First-principles data

Formula & Symmetry & Case & Functional & Remark & Calculated optical band gap [eV] \\
\hline
Ag2Nb(S2)(P2S6) & Pnma & on the r2SCAN structure & r²SCAN with independent particles and HSE06's gap, where absorption reaches 1 per μm & by direct transitions alone, 0.14 eV above the indirect gap & 2.79 \\